Crystal  Space group  Functional  Result
trigonal MgScRbBr₆  P312  MACE-MPA-0 (machine-learned potential)  conventional cell volume 336.8 Å³; number of formula units Z 1
trigonal CdMgSe₂  P3m1  MACE-MPA-0 (machine-learned potential)  conventional cell volume 115.0 Å³; number of atoms in the cell 4
trigonal ZnTlS₂  P-3m1  r²SCAN+rVV10  conventional cell volume (Z = 2) 178.7 Å³
orthorhombic Pd₃Sr₂O₅  Cmmm  PBEsol  conventional cell volume (20 atoms) 279.6 Å³
Rb7N12Cl  R-3  r2SCAN  conventional cell volume (hexagonal axes, 60 atoms) 1236 Å³
tetragonal Ba₃Si₄  P4₂/mnm  r2SCAN  conventional cell volume 877.8 Å³; number of atoms in the cell 28
monoclinic Ta₂ZrS₆  C2/m  r²SCAN+rVV10  conventional cell volume (18 atoms) 367.0 Å³
orthorhombic Ni₃CeSi₂  Cmmm  r2SCAN  conventional cell volume (12 atoms) 166.2 Å³
rhombohedral SnGeO₃  R-3  r2SCAN  conventional cell volume (hexagonal axes, 30 atoms) 463.2 Å³
AgCuNiSn  P21/m  PBEsol  conventional cell volume (Z = 2) 118.0 Å³
orthorhombic Ta₂CN  Cmc2₁  r2SCAN  conventional cell volume (Z = 4) 177.6 Å³
orthorhombic MoMn₂MgO₆  Ibca  r²SCAN+U  conventional cell volume (Z = 8) 878.4 Å³